Computed values

Q: What does r²SCAN + SOC give for skippenite (Bi₂Se₂Te) (R3̄m) (remark: The undoped crystal's own electrons and holes change the coefficient by 10 μV/K or more up to 10¹⁹ per cm³ at 300 K, up to 10²⁰ at 600 K and up to 10²⁰ at 900 K, and the second set's often at heavier doping and lower temperature too. Those values, of which some even have their sign reversed, hang on the gap, and on giving electrons and holes the same relaxation time. r2SCAN usually makes a gap too narrow. HSE06 gives these bands a gap of 0.19 eV)?
A: The Sa (undoped, 300 K) is -115 uV/K, the Sa (undoped, 600 K) is -71 uV/K, the undoped c-axis Seebeck coefficient at room temperature is 68 uV/K, the undoped c-axis Seebeck coefficient at 600 K is 189 uV/K and the undoped c-axis Seebeck coefficient at 900 K is 225 uV/K.

Q: What does HSE06 + SOC give for In₀.₅₆₂₅Ga₀.₄₃₇₅As/Al₀.₇₅Ga₀.₂₅As₀.₅₆₂₅Sb₀.₄₃₇₅, coherently strained to (001)-oriented InP?
A: The CBO (second layer relative to the first layer) is 0.946 eV, the VBO (first layer relative to the second layer) is -0.00328 eV, the calculated band gap Eg of the first layer is 0.601 eV and the calculated band gap Eg of the second layer is 1.54 eV.

Q: What does r²SCAN give for Fe₃Ge (I4/mmm)?
A: The magnetization M is 1.92 Bohr magnetons per atom.
Experiment gives Fe3Ge (Ni3Sn type, P63/mmc) a saturation moment per atom of 1.43 μB.

Q: What does r²SCAN give for NiSi₂ZnZr (I4̄m2)?
A: The bulk modulus is 155 GPa.

Task: estimate the r²SCAN result for LaRh2Si2O (I4/mmm).
Answer: formation enthalpy -1.58 eV/atom

Q: What does r²SCAN give for Ba₂N₂PtRh (Pmmm)?
A: The partial DOS of Ba 5d states at EF per eV and Ba atom is 0.19, the partial DOS of Pt 5d states at EF per eV and Pt atom is 0.33, the partial DOS of Rh 4d states at EF per eV and Rh atom is 0.48 and the partial DOS of N 2p states at EF per eV and N atom is 0.29.

Task: estimate the r²SCAN+rVV10 result for a neutral Si vacancy in SiS (Cmc21) (Si-rich).
Answer: formation enthalpy 1.32 eV

Task: estimate the r²SCAN result for Ru₄TiZr₃ (Pmmm).
Answer: reflectivity at 450 nm 52 %, reflectivity at 550 nm 53 %, reflectivity at 633 nm 54 % and reflectivity at 650 nm 54 %